Task: estimate the the bands' velocities (r²SCAN, with PBEsol's spin-orbit correction) result for PtPd3Li4 (P-6m2) (spin-orbit: if heavy).
Answer: plasma energy in r2SCAN, with any correction for spin-orbit coupling 6.19 eV

Q: What does the bands' velocities (r²SCAN, with PBEsol's spin-orbit correction) give for ScSiTe (P-3m1) (spin-orbit: if heavy)?
A: The plasma energy in r2SCAN, with any correction for spin-orbit coupling is 2.97 eV.

Task: estimate the the bands' velocities (r²SCAN, with PBEsol's spin-orbit correction) result for HfScN2 (P4/nmm) (spin-orbit: if heavy).
Answer: plasma energy in r2SCAN, with any correction for spin-orbit coupling 6.47 eV